Calculated properties

r²SCAN run on Ni5SnP (P4/mmm) finished: elastic constant (C11) = 277 GPa, elastic constant (C12) = 160 GPa, elastic constant (C13) = 148 GPa, elastic constant (C33) = 279 GPa, elastic constant (C44) = 70.2 GPa, elastic constant (C66) = 74.1 GPa